DFT results

HgO<sub>4</sub>S in No. 31
functional: r²SCAN+rVV10
unit cell volume: 150.7 Å³
number of formula units Z: 2